First-principles data

ordered CrSeI0.5Br0.5 (Pmm2, No. 25) by r²SCAN+rVV10 → Br 4p orbital occupancy per atom 5.4, mean energy of the filled bromine 4p states measured from the valence band edge -2.95 eV
Li2GeO3 (lithium metagermanate) (P212121, No. 19) by SevenNet-0 (machine-learned potential) → VRH shear modulus G 27.47 GPa, isotropic Young's modulus in the Voigt–Reuss–Hill (VRH) scheme 72.21 GPa, maximum zone-centre vibrational frequency of the computational cell 806.5 1/cm, VRH Poisson's ratio 0.314, longitudinal sound velocity vl (polycrystalline) 5.609 km/s, isotropic aggregate VS 2.919 km/s
tantalum selenide Ta2Se3 (P21/m, No. 11) by r2SCAN → incompressibility 71 GPa
half-Heusler NdPdBi by HSE06 → undoped electrical conductivity over relaxation time at room temperature 0.0067 ×10¹⁸ per Ω m s, undoped electrical conductivity over relaxation time at 600 K 0.47 ×10¹⁸ per Ω m s, undoped electrical conductivity over relaxation time at 900 K 2.4 ×10¹⁸ per Ω m s